Simulation summary

Q: What does DFT-r2SCAN give for orthorhombic SrCeNi2Ge4 (Amm2, #38)?
A: The cerium 5d occupation number per atom is 2.3, the Ce 5d-band center vs. EF (occupied states) is -2.72 eV, the cerium 4f occupation number per atom is 1.1, the Ce 4f-band center vs. EF (occupied states) is -0.41 eV, the nickel 3d occupation number per atom is 8.9 and the Ni 3d-band center vs. EF (occupied states) is -2.13 eV.